| Compound | Theory | Frequency of the most intense infrared-active mode [cm^-1] | Integrated intensity of the strongest infrared band [km/mol per formula unit] | Volume-normalized sum of all IR mode intensities [km/mol per Å³] | Ratio of strongest-line to total infrared intensity (I_max/I_tot) [%] | Highest zone-centre vibrational wavenumber excluding the longitudinal-optical (LO) shift [cm^-1] |
|---|---|---|---|---|---|---|
| Li6MgCl8 Suzuki phase | r²SCAN | 186 | 2856 | 17.85 | 59 | 399 |